Crystal & Space group & System & Functional & Debye temperature derived from elastic moduli [K] \\
\hline
ordered Cs$_{0.75}$K$_{0.25}$H & Cmmm & - & HSE06 & 166.6 \\
Na$_2$Cd$_2$AsP & P-4m2 & - & r2SCAN & 289.7 \\
Nb$_3$AlN & Cmcm & in the Nb$_3$GaN lattice & r2SCAN & 510.0 \\
Zr$_3$GeP & Cmcm & - & r2SCAN & 362.2 \\